DFT results

formula  space group  method  conventional cell volume (Z = 2) [Å³]
WMo2N3  P63/mmc  PET-OMat-S (machine-learned potential)  121.2